Calculated properties

## triclinic Ti4Ta4CrMo [#2]
DFT (PBEsol) results
volume of the unit cell: 162.2 Å³
number of atoms in the cell: 10